Calculated properties

With r2SCAN shifted to the HSE06 gap, we obtain for rhombohedral Ga3O3(PO4) (R3m) a photon energy at which the direct absorption coefficient reaches 1 μm⁻¹ of 5.67 eV, a computed energy difference ΔE (absorption onset minus band gap) of 0.24 eV, a photon energy at which the direct absorption coefficient reaches 10 μm⁻¹ of 6.74 eV, an absorption coefficient at 589 nm from direct transitions of 0.00 per μm and a maximum theoretical PV efficiency for a 0.5-micrometer-thick absorber (direct absorption only) of 0.0 %.
With r2SCAN shifted to the HSE06 gap, we obtain for monoclinic AgSiF5 (C2/c) a photon energy at which the direct absorption coefficient reaches 1 μm⁻¹ of 6.16 eV, a computed energy difference ΔE (absorption onset minus band gap) of 0.87 eV, a photon energy at which the direct absorption coefficient reaches 10 μm⁻¹ of 9.03 eV, an absorption coefficient at 589 nm from direct transitions of 0.00 per μm and a maximum theoretical PV efficiency for a 0.5-micrometer-thick absorber (direct absorption only) of 0.0 %.
Calculations on SrThBr6 (C2/m) with r2SCAN+rVV10 shifted to the HSE06 gap yield a photon energy at which the direct absorption coefficient reaches 1 μm⁻¹ of 5.17 eV, a computed energy difference ΔE (absorption onset minus band gap) of 0.16 eV, a photon energy at which the direct absorption coefficient reaches 10 μm⁻¹ of 5.29 eV, an absorption coefficient at 589 nm from direct transitions of 0.00 per μm and a maximum theoretical PV efficiency for a 0.5-micrometer-thick absorber (direct absorption only) of 0.0 %.
With r2SCAN shifted to the HSE06 gap, we obtain for orthorhombic trisodium orthonitrate (Pbca) a photon energy at which the direct absorption coefficient reaches 1 μm⁻¹ of 6.81 eV, a computed energy difference ΔE (absorption onset minus band gap) of 0.90 eV, a photon energy at which the direct absorption coefficient reaches 10 μm⁻¹ of 7.33 eV, an absorption coefficient at 589 nm from direct transitions of 0.00 per μm and a maximum theoretical PV efficiency for a 0.5-micrometer-thick absorber (direct absorption only) of 0.0 %.
Calculations on rhombohedral K4Pa3TaN8 (R-3m) with r2SCAN shifted to the HSE06 gap yield a photon energy at which the direct absorption coefficient reaches 1 μm⁻¹ of 3.00 eV, a computed energy difference ΔE (absorption onset minus band gap) of 0.28 eV, a photon energy at which the direct absorption coefficient reaches 10 μm⁻¹ of 3.26 eV, an absorption coefficient at 589 nm from direct transitions of 0.00 per μm and a maximum theoretical PV efficiency for a 0.5-micrometer-thick absorber (direct absorption only) of 4.2 %.
Calculations on Ca2Bi10O17 (Cm) with r2SCAN+rVV10 shifted to the HSE06 gap yield a photon energy at which the direct absorption coefficient reaches 1 μm⁻¹ of 3.14 eV, a computed energy difference ΔE (absorption onset minus band gap) of 0.23 eV, a photon energy at which the direct absorption coefficient reaches 10 μm⁻¹ of 3.44 eV, an absorption coefficient at 589 nm from direct transitions of 0.00 per μm and a maximum theoretical PV efficiency for a 0.5-micrometer-thick absorber (direct absorption only) of 3.5 %.
With r2SCAN shifted to the HSE06 gap + spin-orbit coupling, we obtain for Th2H2TeS2 (R-3m) a photon energy at which the direct absorption coefficient reaches 1 μm⁻¹ of 3.16 eV, a computed energy difference ΔE (absorption onset minus band gap) of 0.00 eV, a photon energy at which the direct absorption coefficient reaches 10 μm⁻¹ of 3.48 eV, an absorption coefficient at 589 nm from direct transitions of 0.00 per μm and a maximum theoretical PV efficiency for a 0.5-micrometer-thick absorber (direct absorption only) of 3.0 %.
With r2SCAN+rVV10 shifted to the HSE06 gap, we obtain for BaGa2I4 (C2/m) a photon energy at which the direct absorption coefficient reaches 1 μm⁻¹ of 3.30 eV, a computed energy difference ΔE (absorption onset minus band gap) of 0.37 eV, a photon energy at which the direct absorption coefficient reaches 10 μm⁻¹ of 3.73 eV, an absorption coefficient at 589 nm from direct transitions of 0.00 per μm and a maximum theoretical PV efficiency for a 0.5-micrometer-thick absorber (direct absorption only) of 2.7 %.
Calculations on trigonal CdMnSnCl6 (P-31c) with r2SCAN+U+rVV10 shifted to the HSE06 gap yield a photon energy at which the direct absorption coefficient reaches 1 μm⁻¹ of 3.87 eV, a computed energy difference ΔE (absorption onset minus band gap) of 0.06 eV, a photon energy at which the direct absorption coefficient reaches 10 μm⁻¹ of 4.07 eV, an absorption coefficient at 589 nm from direct transitions of 0.00 per μm and a maximum theoretical PV efficiency for a 0.5-micrometer-thick absorber (direct absorption only) of 0.1 %.
With r2SCAN shifted to the HSE06 gap, we obtain for monoclinic K2HoScS4 (P2/m) (remark: 4f levels left out) a photon energy at which the direct absorption coefficient reaches 1 μm⁻¹ of 3.71 eV, a computed energy difference ΔE (absorption onset minus band gap) of 0.74 eV, a photon energy at which the direct absorption coefficient reaches 10 μm⁻¹ of 3.84 eV, an absorption coefficient at 589 nm from direct transitions of 0.00 per μm and a maximum theoretical PV efficiency for a 0.5-micrometer-thick absorber (direct absorption only) of 1.2 %.
With r2SCAN shifted to the HSE06 gap, we obtain for K2Ca2(CO3)3 (R3) a photon energy at which the direct absorption coefficient reaches 1 μm⁻¹ of 7.15 eV, a computed energy difference ΔE (absorption onset minus band gap) of 0.44 eV, a photon energy at which the direct absorption coefficient reaches 10 μm⁻¹ of 8.18 eV, an absorption coefficient at 589 nm from direct transitions of 0.00 per μm and a maximum theoretical PV efficiency for a 0.5-micrometer-thick absorber (direct absorption only) of 0.0 %.
Calculations on rhombohedral Mg3Ni5O8 (R-3m) with r2SCAN+U shifted to the HSE06 gap yield a photon energy at which the direct absorption coefficient reaches 1 μm⁻¹ of 4.94 eV, a computed energy difference ΔE (absorption onset minus band gap) of 0.30 eV, a photon energy at which the direct absorption coefficient reaches 10 μm⁻¹ of 5.14 eV, an absorption coefficient at 589 nm from direct transitions of 0.00 per μm and a maximum theoretical PV efficiency for a 0.5-micrometer-thick absorber (direct absorption only) of 0.0 %.
Calculations on rhombohedral SrPb2Br6 (R-3m) with r2SCAN shifted to the HSE06 gap + spin-orbit coupling yield a photon energy at which the direct absorption coefficient reaches 1 μm⁻¹ of 3.03 eV, a computed energy difference ΔE (absorption onset minus band gap) of 0.24 eV, a photon energy at which the direct absorption coefficient reaches 10 μm⁻¹ of 3.61 eV, an absorption coefficient at 589 nm from direct transitions of 0.00 per μm and a maximum theoretical PV efficiency for a 0.5-micrometer-thick absorber (direct absorption only) of 3.8 %.
Calculations on tetragonal Sr3Sc2O5Cl2 (I4/mmm) with r2SCAN shifted to the HSE06 gap yield a photon energy at which the direct absorption coefficient reaches 1 μm⁻¹ of 6.07 eV, a computed energy difference ΔE (absorption onset minus band gap) of 0.29 eV, a photon energy at which the direct absorption coefficient reaches 10 μm⁻¹ of 6.42 eV, an absorption coefficient at 589 nm from direct transitions of 0.00 per μm and a maximum theoretical PV efficiency for a 0.5-micrometer-thick absorber (direct absorption only) of 0.0 %.
With r2SCAN+U shifted to the HSE06 gap, we obtain for Mg30NiVO32 (P4/mmm) a photon energy at which the direct absorption coefficient reaches 1 μm⁻¹ of 5.55 eV, a computed energy difference ΔE (absorption onset minus band gap) of 2.62 eV, a photon energy at which the direct absorption coefficient reaches 10 μm⁻¹ of 6.53 eV, an absorption coefficient at 589 nm from direct transitions of 0.00 per μm and a maximum theoretical PV efficiency for a 0.5-micrometer-thick absorber (direct absorption only) of 0.0 %.
With r2SCAN+U shifted to the HSE06 gap, we obtain for CaFeSiO4·H2O (Cc) a photon energy at which the direct absorption coefficient reaches 1 μm⁻¹ of 4.29 eV, a computed energy difference ΔE (absorption onset minus band gap) of 0.94 eV, a photon energy at which the direct absorption coefficient reaches 10 μm⁻¹ of 5.92 eV, an absorption coefficient at 589 nm from direct transitions of 0.00 per μm and a maximum theoretical PV efficiency for a 0.5-micrometer-thick absorber (direct absorption only) of 0.1 %.
With r2SCAN+U+rVV10 shifted to the HSE06 gap, we obtain for orthorhombic CoPt(NH3)4(C2O4)2·4H2O (I222) a photon energy at which the direct absorption coefficient reaches 1 μm⁻¹ of 4.52 eV, a computed energy difference ΔE (absorption onset minus band gap) of 0.03 eV, a photon energy at which the direct absorption coefficient reaches 10 μm⁻¹ of 4.57 eV, an absorption coefficient at 589 nm from direct transitions of 0.00 per μm and a maximum theoretical PV efficiency for a 0.5-micrometer-thick absorber (direct absorption only) of 0.0 %.
Calculations on tetragonal SrCdIn2Cl6 (P4mm) with r2SCAN+rVV10 shifted to the HSE06 gap yield a photon energy at which the direct absorption coefficient reaches 1 μm⁻¹ of 4.57 eV, a computed energy difference ΔE (absorption onset minus band gap) of 0.44 eV, a photon energy at which the direct absorption coefficient reaches 10 μm⁻¹ of 4.89 eV, an absorption coefficient at 589 nm from direct transitions of 0.00 per μm and a maximum theoretical PV efficiency for a 0.5-micrometer-thick absorber (direct absorption only) of 0.0 %.
Calculations on triclinic copper silicofluoride (P-1) with r2SCAN shifted to the HSE06 gap yield a photon energy at which the direct absorption coefficient reaches 1 μm⁻¹ of 4.82 eV, a computed energy difference ΔE (absorption onset minus band gap) of 0.02 eV, a photon energy at which the direct absorption coefficient reaches 10 μm⁻¹ of 7.13 eV, an absorption coefficient at 589 nm from direct transitions of 0.00 per μm and a maximum theoretical PV efficiency for a 0.5-micrometer-thick absorber (direct absorption only) of 0.0 %.
Calculations on monoclinic AgPdTi2F11 (C2/m) with r2SCAN shifted to the HSE06 gap yield a photon energy at which the direct absorption coefficient reaches 1 μm⁻¹ of 2.89 eV, a computed energy difference ΔE (absorption onset minus band gap) of 0.01 eV, a photon energy at which the direct absorption coefficient reaches 10 μm⁻¹ of 4.21 eV, an absorption coefficient at 589 nm from direct transitions of 0.00 per μm and a maximum theoretical PV efficiency for a 0.5-micrometer-thick absorber (direct absorption only) of 4.4 %.
Calculations on double perovskite La2MgPtO6 with r2SCAN shifted to the HSE06 gap yield a photon energy at which the direct absorption coefficient reaches 1 μm⁻¹ of 4.18 eV, a computed energy difference ΔE (absorption onset minus band gap) of 0.28 eV, a photon energy at which the direct absorption coefficient reaches 10 μm⁻¹ of 4.45 eV, an absorption coefficient at 589 nm from direct transitions of 0.00 per μm and a maximum theoretical PV efficiency for a 0.5-micrometer-thick absorber (direct absorption only) of 0.0 %.
With r2SCAN shifted to the HSE06 gap + spin-orbit coupling, we obtain for orthorhombic KPbCl3 (Cmcm) a photon energy at which the direct absorption coefficient reaches 1 μm⁻¹ of 3.63 eV, a computed energy difference ΔE (absorption onset minus band gap) of 0.18 eV, a photon energy at which the direct absorption coefficient reaches 10 μm⁻¹ of 3.96 eV, an absorption coefficient at 589 nm from direct transitions of 0.00 per μm and a maximum theoretical PV efficiency for a 0.5-micrometer-thick absorber (direct absorption only) of 0.7 %.
With r2SCAN+rVV10 shifted to the HSE06 gap, we obtain for Rb2Ho2HfS6 (C2/m) (remark: 4f levels left out) a photon energy at which the direct absorption coefficient reaches 1 μm⁻¹ of 3.69 eV, a computed energy difference ΔE (absorption onset minus band gap) of 0.75 eV, a photon energy at which the direct absorption coefficient reaches 10 μm⁻¹ of 3.84 eV, an absorption coefficient at 589 nm from direct transitions of 0.00 per μm and a maximum theoretical PV efficiency for a 0.5-micrometer-thick absorber (direct absorption only) of 0.6 %.
Calculations on rhombohedral RbK2BiBr6 (R3) with r2SCAN+rVV10 shifted to the HSE06 gap yield a photon energy at which the direct absorption coefficient reaches 1 μm⁻¹ of 4.58 eV, a computed energy difference ΔE (absorption onset minus band gap) of 0.02 eV, a photon energy at which the direct absorption coefficient reaches 10 μm⁻¹ of 4.61 eV, an absorption coefficient at 589 nm from direct transitions of 0.00 per μm and a maximum theoretical PV efficiency for a 0.5-micrometer-thick absorber (direct absorption only) of 0.0 %.